compound, symmetry, method, remark, formation energy from the elements [eV atom⁻¹], observed
RbScGeBr3Cl3, No. 1, mBEEF, -, -1.8, -
BaAgCdGaPo4, I-4, HSE06+D3, -, -0.6, -
In2Ge2S7, No. 227, GAM, doubtful: it includes the strain energy of another functional's geometry, 0.1, -
RbTaSI4, No. 5, GGA-PBEsol, -, -1.0, -
Ba2Rh2Zn, Immm, r²SCAN, -, -0.3, -
BaFeCoP2, No. 119, r²SCAN, -, -0.8, -
Pb3Hg3SeTeS4, No. 8, LDA, doubtful: it includes the strain energy of another functional's geometry, -0.4, -
CoPd8, No. 139, PET-OMat-S (machine-learned potential), -, 0.0, -
BiPtO3, No. 11, r²SCAN, -, -0.9, -
Sr4RhBi, No. 15, r²SCAN, -, -0.5, -
ZrPt, No. 63, r2SCAN+rVV10, -, -1.2, formation enthalpy = -190 kJ/mol
Cu3Zn2O5, No. 3, r²SCAN, -, -1.1, -
BaCaPb2Cl8, Pmmm, r2SCAN+rVV10, -, -2.2, -
wurtzite-derived Mg2PN3, -, PBEsol+D3(BJ), doubtful: it includes the strain energy of another functional's geometry, -1.1, -
MgPbZnSe3, No. 156, r²SCAN, -, -0.9, -
NaPuTeSe, No. 160, r2SCAN+rVV10, -, -1.6, -
SrSc2O4, Fd-3m, MACE-MPA-0 (machine-learned potential), -, -3.5, -
B5N2P2As, No. 8, BEEF-vdW, -, -0.2, -
Ca3Mg5Si8O24, No. 1, r²SCAN, -, -3.2, -
Tl2TiO3, No. 62, r²SCAN, -, -2.1, -
PtSiSb, No. 61, r2SCAN+rVV10, -, -0.5, -
CuAg8In2, C2/m, r²SCAN, -, 0.0, -
LiLaSe2, No. 166, GGA-PBEsol, -, -1.7, -
Tl2ReF7, No. 15, r²SCAN, -, -2.3, -